{"formula": "Cu6HfNi4Zr", "sg": "Immm, no. 71", "xc": "r2SCAN", "volume of the unit cell (24 atoms) [Å³]": 312.1}
{"formula": "CdSe4TiZn", "sg": "I-4, no. 82", "xc": "PBEsol", "volume of the unit cell [Å³]": 357.9, "number of atoms in the cell": 14}
{"formula": "As6B4Ga3InSb2", "sg": "P1, no. 1", "xc": "PBEsol", "volume of the unit cell [Å³]": 311.8, "number of formula units Z": 1}
{"formula": "Ga2La2Ni3", "sg": "Cmcm, no. 63", "xc": "r2SCAN", "volume of the unit cell (Z = 4) [Å³]": 520.0, "volume per atom [Å³]": 18.57}
{"formula": "LiHSe", "sg": "Cc", "xc": "WC", "volume of the unit cell [Å³]": 212.1, "number of formula units Z": 4, "volume per atom [Å³]": 17.67}
{"formula": "Lu2O2Se", "sg": "P-3m1, no. 164", "xc": "r2SCAN", "volume of the unit cell [Å³]": 81.00, "number of formula units Z": 1}
{"formula": "Cd3O8V2", "sg": "C2/m, no. 12", "xc": "r2SCAN", "volume of the unit cell [Å³]": 337.2, "number of atoms in the cell": 26}
{"formula": "L21 Au2InPr", "xc": "r2SCAN", "volume of the unit cell (16 atoms) [Å³]": 362.4, "volume per atom [Å³]": 22.65}